We ran r²SCAN on Ag1 Hg1 O2 (P21/c, no. 14) and found that its density is 9.32 g/cm³, its energy above competing phases is 18 meV/atom, its cohesive energy is 2.52 eV/atom and its states at Fermi level is 0.23 per eV per atom.
When Ag1 Pb4 Pd1 (I422, no. 97) is calculated with r²SCAN, the calculated band gap is 0.0 eV.
When N1 Sr2 Tl1 (Cmcm, no. 63) is calculated with r2SCAN+rVV10, the volume is 26 Å³/atom.
When B1 C1 Zr1 (Cmcm, no. 63) is calculated with r²SCAN, the density is 5.85 g/cm³, the energy above competing phases is 146 meV/atom, the cohesive energy is 7.22 eV/atom and the states at Fermi level is 0.34 per eV per atom.
We ran an optimally tuned hybrid (PBE-based) on AlOBr (aluminum oxybromide) (Pmmn, no. 59) and found that its tuned share of exact exchange at short range is 47.1 % and its spread of the Wannier function that it's tuned on is 1.66 Å².
We ran GGA-PBE on HfZrN2 (P-6m2) and found that its density of states within about 0.2 eV of the Fermi level is 0.265 states/eV per atom, its shear modulus (Hill average) is 150.8 GPa, its Young's modulus (Hill average) is 377.4 GPa, its elastic constant C11 is 495.7 GPa, its elastic constant C12 is 145.3 GPa and its elastic constant C13 is 117.3 GPa.
We ran GGA-PBEsol on In2 N4 Sc1 Y1 (P3m1, no. 156) (remark: doubtful) and found that its static dielectric constant is 14.
We ran r²SCAN on SnSi5 (I-4m2) (-3% biaxial strain in the (001) plane) and found that its volume is 21 Å³/atom.